CoAuSe2 (R-3m) by r²SCAN => rigidity modulus 35.2 GPa, Young's modulus E 93.8 GPa, Poisson's ratio ν 0.33, calculated density 8.72 g/cc, bulk modulus 86.8 GPa, universal anisotropic index 3.0
Im3̄m Fe(111)/Fm3̄m Co₂FeAl(111) interface, fit 2 by r2SCAN+rVV10 => closest atomic contact across the interface 2.40 angstrom